{"formula": "Mg3Ni6Si5", "sg": "Pmmn", "xc": "r2SCAN", "N_3d(EF) of Ni in states/(eV·Ni atom)": 0.58, "N_3p(EF) of Si in states/(eV·Si atom)": 0.47}
{"formula": "Hf9InSn2", "sg": "P4/mmm", "xc": "r2SCAN", "N_5d(EF) of Hf in states/(eV·Hf atom)": 0.58, "N_5s(EF) of In in states/(eV·In atom)": 0.011, "N_5p(EF) of In in states/(eV·In atom)": 0.29, "N_5s(EF) of Sn in states/(eV·Sn atom)": 0.010, "N_5p(EF) of Sn in states/(eV·Sn atom)": 0.23}
{"formula": "YSc2Cu", "sg": "Pnma", "xc": "r2SCAN", "N_4d(EF) of Y in states/(eV·Y atom)": 0.60, "N_3d(EF) of Sc in states/(eV·Sc atom)": 0.67, "N_3d(EF) of Cu in states/(eV·Cu atom)": 0.055}
{"formula": "DyCoC", "sg": "#131", "xc": "r2SCAN", "N_5d(EF) of Dy in states/(eV·Dy atom)": 0.079, "N_3d(EF) of Co in states/(eV·Co atom)": 0.52, "N_2p(EF) of C in states/(eV·C atom)": 0.086}
{"formula": "Nb₂Cu", "sg": "#129", "xc": "r2SCAN", "N_4d(EF) of Nb in states/(eV·Nb atom)": 0.82, "N_3d(EF) of Cu in states/(eV·Cu atom)": 0.089}
{"formula": "FeRh₄Ir", "sg": "#47", "xc": "r2SCAN", "N_3d(EF) of Fe in states/(eV·Fe atom)": 0.76, "N_4d(EF) of Rh in states/(eV·Rh atom)": 1.35, "N_5d(EF) of Ir in states/(eV·Ir atom)": 0.94}
{"formula": "NaTl", "sg": "Cmcm", "xc": "r2SCAN", "N_6s(EF) of Tl in states/(eV·Tl atom)": 0.070, "N_6p(EF) of Tl in states/(eV·Tl atom)": 0.81}
{"formula": "NiRh₄Zn₅", "sg": "#123", "xc": "r2SCAN", "N_3d(EF) of Ni in states/(eV·Ni atom)": 0.51, "N_4d(EF) of Rh in states/(eV·Rh atom)": 0.64, "N_3d(EF) of Zn in states/(eV·Zn atom)": 0.019}
{"formula": "Pt₈GaAl₂", "sg": "#71", "xc": "r2SCAN", "N_5d(EF) of Pt in states/(eV·Pt atom)": 0.42, "N_4s(EF) of Ga in states/(eV·Ga atom)": 0.079, "N_4p(EF) of Ga in states/(eV·Ga atom)": 0.18, "N_3p(EF) of Al in states/(eV·Al atom)": 0.18}
{"formula": "LaNiP2", "sg": "I-4m2", "xc": "r2SCAN", "N_5d(EF) of La in states/(eV·La atom)": 0.33, "N_4f(EF) of La in states/(eV·La atom)": 0.084, "N_3d(EF) of Ni in states/(eV·Ni atom)": 0.48, "N_3p(EF) of P in states/(eV·P atom)": 0.32}
{"formula": "Pd2CrSe2", "sg": "Ibam", "xc": "r2SCAN", "N_4d(EF) of Pd in states/(eV·Pd atom)": 0.25, "N_3d(EF) of Cr in states/(eV·Cr atom)": 0.44, "N_4p(EF) of Se in states/(eV·Se atom)": 0.23}
{"formula": "LaY2MgAu4", "sg": "R-3m", "xc": "r2SCAN", "N_5d(EF) of La in states/(eV·La atom)": 1.00, "N_4f(EF) of La in states/(eV·La atom)": 0.13, "N_4d(EF) of Y in states/(eV·Y atom)": 1.00, "N_5d(EF) of Au in states/(eV·Au atom)": 0.078}
{"formula": "Zr₂CuAl₂", "sg": "#12", "xc": "r2SCAN", "N_4d(EF) of Zr in states/(eV·Zr atom)": 0.80, "N_3d(EF) of Cu in states/(eV·Cu atom)": 0.11, "N_3p(EF) of Al in states/(eV·Al atom)": 0.21}
{"formula": "YPdSn3", "sg": "Cmmm", "xc": "r2SCAN", "N_4d(EF) of Y in states/(eV·Y atom)": 0.54, "N_4d(EF) of Pd in states/(eV·Pd atom)": 0.12, "N_5s(EF) of Sn in states/(eV·Sn atom)": 0.036, "N_5p(EF) of Sn in states/(eV·Sn atom)": 0.17}
{"formula": "ZrRh6In5", "sg": "Cmmm", "xc": "r2SCAN", "N_4d(EF) of Zr in states/(eV·Zr atom)": 0.29, "N_4d(EF) of Rh in states/(eV·Rh atom)": 0.34, "N_5s(EF) of In in states/(eV·In atom)": 0.026, "N_5p(EF) of In in states/(eV·In atom)": 0.16}
{"formula": "La2Ir3Ge5", "sg": "Ibam", "xc": "r2SCAN", "N_5d(EF) of La in states/(eV·La atom)": 0.40, "N_4f(EF) of La in states/(eV·La atom)": 0.073, "N_5d(EF) of Ir in states/(eV·Ir atom)": 0.37, "N_4s(EF) of Ge in states/(eV·Ge atom)": 0.028, "N_4p(EF) of Ge in states/(eV·Ge atom)": 0.24}